With Meep, on r2SCAN, we obtain for monoclinic RhY2Si2 (space group C2/m) an ER of the wire-grid polarizer (WGP) at 365 nm of 26.6 dB and a WGP transmittance at 365 nm of 65 %. With Meep, on r2SCAN, we obtain for PbTh2O2 (space group P-3m1) an ER of the wire-grid polarizer (WGP) at 365 nm of 18.2 dB and a WGP transmittance at 365 nm of 65 %. Calculations on orthorhombic Os5NiRe4 (space group Amm2) with Meep, on r2SCAN yield an ER of the wire-grid polarizer (WGP) at 365 nm of 45.9 dB and a WGP transmittance at 365 nm of 61 %. With Meep, on r2SCAN+U, we obtain for monoclinic CuAgO2 (space group C2/m) an ER of the wire-grid polarizer (WGP) at 365 nm of 11.4 dB and a WGP transmittance at 365 nm of 57 %.